Task: estimate the MACE-MPA-0 (machine-learned potential) result for Ge1 Mg2 Te4 (I-42m).
Answer: formation energy -0.49 eV per atom

Q: What does r2SCAN meta-GGA give for Fe2 Sb3 (R-3c)?
A: The formation energy is 0.11 eV per atom.

Task: estimate the GGA-PBEsol result for Mo3 Si2 (P4/mbm).
Answer: formation energy -0.32 eV per atom

Task: estimate the r2SCAN meta-GGA result for Ti3Nb3Si4 (Amm2).
Answer: formation energy -0.80 eV per atom